First-principles data

Q: What does r2SCAN+rVV10 give for Cr(110) deposited on TaN(10$\bar{1}$0) (tungsten carbide type)?
A: The work of separation is 3.38 J/m², the work of adhesion (capped at twice the metal surface energy) is 3.38 J/m², the Young–Dupré contact angle is 85 deg and the interfacial spacing d is 1.78 Å.

Task: estimate the r2SCAN+rVV10 result for C$_{24}$H$_{30}$Cd$_2$N$_2$O$_{10}$ (P$\bar{1}$).
Answer: energy above hull (E$_{hull}$) 117 meV/atom, cohesive energy E$_c$ 4.77 eV per atom and crystal density 2.02 g/cm³

Q: What does r²SCAN give for AlInHfSc (P4mm)?
A: The Hf quadrupolar coupling magnitude is 913 MHz, the position of the highest-frequency peak in the hafnium NQR spectrum is 196 MHz, the EFG tensor eigenvalue V$_{zz}$ for In is -13.8 ×10²¹ V/m², the EFG asymmetry (In) is 0.00, the In quadrupolar coupling magnitude is 258 MHz and the position of the highest-frequency peak in the indium NQR spectrum is 42.9 MHz.

Task: estimate the HSE06 with r2SCAN's spin-orbit shift result for a CdBr$_2$/HfNI van der Waals heterostructure.
Answer: theoretical bandgap of HfNI 1.37 eV and theoretical bandgap of CdBr$_2$ 4.38 eV

Task: estimate the r²SCAN result for SmRh2B2C (I4/mmm).
Answer: real dielectric function ε$_1$(633 nm) 3.9 and Im(ε) at 633 nm 17

Task: estimate the r²SCAN result for Heusler Fe2TiSn (Fm-3m).
Answer: K$_0$ 132 GPa

Task: estimate the PET-OMat-S (machine-learned potential) result for Li$_2$Na$_2$Rb$_3$CsTe$_4$ (Fmm2).
Answer: VRH shear modulus G 8.41 GPa, Young's modulus (Voigt–Reuss–Hill average) 21.48 GPa, VRH Poisson's ratio 0.277, v$_L$ (polycrystal) 2.746 km s⁻¹, speed of sound (shear waves, polycrystal) 1.525 km s⁻¹ and elastic Debye temperature θ$_D$ 152.2 K

Q: What does PBEsol+DMFT at 600 K with a fixed double counting give for Nb3Te2 (I4/mmm)?
A: The magnetic-ion contribution to the states at the poorer edge of the DMFT gap (0 if there is no gap or a wide band sets it) is 0.00 %.

Task: estimate the r²SCAN result for AuCuSi$_2$ (P2/m) (remark: metallic, and in good metals electrons carry most of the heat).
Answer: K/μ 2.27, P-wave velocity V$_P$ 4.54 km s⁻¹, transverse wave speed c$_T$ 2.39 km s⁻¹, average sound velocity 2.67 km s⁻¹, θ$_{Debye}$ 308 K and theoretical minimum κ$_L$ 0.78 W/(m K)

Task: estimate the r²SCAN result for NdPd2As2 (I4/mmm, tetragonal).
Answer: formation enthalpy -0.93 eV per atom

Q: What does r2SCAN+rVV10 give for a GaS/SnSe van der Waals heterostructure?
A: The interlayer binding energy per unit area is 16.6 meV Å⁻², the vdW gap width is 3.37 Å and the interface dipole barrier is -0.0494 eV.

Q: What does HSE06 give for selenium replacing tellurium (next to 6 Pb) in SnPb$_2$STe$_2$ (P3m1) (1 in 8) (remark: doubtful: the cells may differ in a second way, such as a distortion that only some of them made, so their differences needn't come from the stated change)?
A: The theoretical largest energy gap near the Fermi level is 0.518 eV and the theoretical energy separation between the highest filled and lowest empty states is 0.518 eV.

Q: What does r²SCAN give for TcAg$_2$O$_2$F$_4$ (C2/m)?
A: The energy above hull (E$_{hull}$) is 27 meV/atom, the cohesive energy E$_c$ is 3.92 eV per atom and the crystal density is 5.51 g/cm³.

Q: What does r²SCAN give for Zn$_2$K$_3$F$_7$ (I4/mmm)?
A: The one-dimensional rms displacement of K atoms at 298 K is 0.121 Å, the one-dimensional rms displacement of Zn atoms at 298 K is 0.083 Å and the one-dimensional rms displacement of F atoms at 298 K is 0.126 Å.

Q: What does r²SCAN give for KSbO3 (R-3)?
A: The Sb quadrupolar coupling magnitude is 27.2 MHz, the position of the highest-frequency peak in the antimony NQR spectrum is 8.15 MHz, the EFG tensor eigenvalue V$_{zz}$ for O is 8.99 ×10²¹ V/m², the EFG asymmetry (O) is 0.84, the O quadrupolar coupling magnitude is 5.57 MHz and the position of the highest-frequency peak in the oxygen NQR spectrum is 1.51 MHz.

Q: What does r²SCAN give for a thin (001)-oriented layer of TcSr$_2$O$_4$ (about 13 Å thick)?
A: The density of states within about 0.2 eV of the Fermi energy is 0.319 states/eV per atom.